Simulation summary

compound  space group  theory  remark  result
Cd$_2$MgS$_3$  Immm  PET-OMAD-S (machine-learned potential)  -  volume of the unit cell (12 atoms) 228.0 Å³
Mo$_2$Ta$_2$C$_3$  R3m  r2SCAN+rVV10  -  volume of the conventional unit cell (hexagonal axes, Z = 3) 244.8 Å³; volume per atom 11.66 Å³
Al$_3$GaP$_4$  P$\bar{4}$3m  DFT (r2SCAN)  -  unit-cell volume 164.0 Å³; number of formula units Z 1; volume per atom 20.50 Å³
Sn$_2$La$_2$Sr  P4/mbm  DFT (PBEsol)  -  cell volume V (10 atoms) 328.9 Å³
ordered Sr$_{0.5}$Ca$_{0.5}$Cu  Amm2  BEEF-vdW  -  unit cell volume (8 atoms) 216.3 Å³; volume per atom 27.04 Å³
B$_3$N$_2$P  Imm2  MACE-MPA-0 (machine-learned potential)  -  volume of the conventional unit cell 96.94 Å³; number of formula units Z 2
PdAsP  P2$_1$3  DFT (r2SCAN)  -  cell volume V 203.8 Å³; number of formula units Z 4; volume per atom 16.98 Å³
Fe$_3$LaSr$_2$O$_9$  P$\bar{3}$m1  DFT (PBEsol)  -  unit cell volume (15 atoms) 163.5 Å³
Sn$_4$YSr  I$\bar{4}$m2  DFT (PBEsol)  -  unit-cell volume (12 atoms) 355.2 Å³
manganese dioxide  I4/m  PET-OMat-S (machine-learned potential)  not the ground state  unit cell volume 285.9 Å³; number of atoms in the cell 24; volume per atom 11.91 Å³
Hg$_2$CuRh$_3$Mg$_{15}$  C2/m  SOGGA  -  unit cell volume 817.8 Å³; number of formula units Z 2
ordered Na$_2$Se$_{0.5}$S$_{0.5}$  P4/mmm  DFT (PBEsol)  -  unit cell volume 145.5 Å³; number of atoms in the cell 6; volume per atom 24.24 Å³
Bi5MnCe3  P63/mcm, #193  DFT (r2SCAN)  -  conventional cell volume (Z = 2) 526.7 Å³
Bi$_6$AcSr  P4/mmm  r2SCAN+rVV10  -  unit cell volume 256.2 Å³; number of formula units Z 1
RhLaSr  Cmcm  SevenNet-l3i5 (machine-learned potential)  -  volume of the unit cell 399.6 Å³; number of atoms in the cell 12
InGaTe2  P-6m2  DFT (LDA)  -  volume of the conventional unit cell (8 atoms) 254.8 Å³
Ag$_4$LaBa$_3$  R$\bar{3}$m  DFT (PBEsol)  -  unit cell volume (hexagonal axes) 725.3 Å³; number of formula units Z 3; volume per atom 30.22 Å³
ordered Sc$_3$Se$_{0.5}$S$_{1.5}$  P2$_1$/m  DFT (r2SCAN)  -  cell volume (20 atoms) 392.6 Å³; volume per atom 19.63 Å³
PdNb$_8$Ti$_7$C$_{16}$  P$\bar{1}$  DFT (r2SCAN)  -  cell volume V (Z = 1) 344.6 Å³
Sr$_2$Li$_2$O$_3$  I4/mmm  DFT (r2SCAN)  -  volume of the unit cell (14 atoms) 203.1 Å³; volume per atom 14.51 Å³
TaCs2SbO6  C2/m, #12  DFT (r2SCAN)  -  cell volume (Z = 4) 710.8 Å³
KTlIn2F4  Pm  DFT (PBEsol)  -  volume of the unit cell 155.1 Å³; number of atoms in the cell 8; volume per atom 19.39 Å³
AuAgS  Cmcm  PET-OMat-S+D3(BJ) (machine-learned potential)  -  conventional cell volume (12 atoms) 236.3 Å³
Al$_7$Sb$_5$As$_2$  R3m  DFT (PBEsol)  -  unit cell volume (hexagonal axes, 42 atoms) 1153 Å³